Q: What does r2SCAN meta-GGA give for orthorhombic Mg2AsN3 (Cmc2_1)?
A: The rate of change of the band gap with pressure is 52.6 meV/GPa, the calculated volume deformation potential of the band gap aV is -7.36 eV, the calculated dE_g^dir/d ln V is -6.47 eV and the incompressibility K is 140 GPa.

Task: estimate the r2SCAN meta-GGA result for amorphous Si68Nb27La5 oxide (remark: a learned potential made the glass).
Answer: low-frequency dielectric constant 6.892

Q: What does DFT (PBEsol) give for orthorhombic lithia (Pnma) ((100) plane strained biaxially by -1.5%)?
A: The CBM effective mass is 0.80 m_0.

Task: estimate the r2SCAN meta-GGA result for orthorhombic Y2Au2Zn (Cmmm) (remark: without LO-TO splitting).
Answer: highest phonon wavenumber at q = 0 (without LO–TO splitting) 178 cm^-1

Task: estimate the HSE06 with r2SCAN's spin-orbit shift result for the 2D heterostructure HfNI/In2Se3-tet.
Answer: calculated Eg(In2Se3-tet) 1.50 eV and calculated Eg(HfNI) 1.37 eV

Q: What does r2SCAN meta-GGA give for Co3NiRh4 (I4/mmm)?
A: The elastic constant C11 is 311 GPa, the elastic constant C12 is 146 GPa, the elastic constant C13 is 199 GPa, the elastic constant C33 is 286 GPa, the elastic constant C44 is 153 GPa and the elastic constant C66 is 115 GPa.

Task: estimate the the study of a defect in HSE06 (with r2SCAN+rVV10's lattice and size correction) result for substitutional Cl on the S site (Cl_S) in orthorhombic Bi2Se2S (Pnma).
Answer: HSE06 donor ionization energy 0.03 eV, HSE06 defect acceptor level above the VBM 1.56 eV and HSE06 energy separation between the deepest defect level and the nearest band edge 0.03 eV

Task: estimate the MACE-MPA-0 (machine-learned potential) result for BaIrNiZn (R3m).
Answer: lowest q = 0 optical phonon frequency ν_opt (minus sign if imaginary) 45.53 cm^-1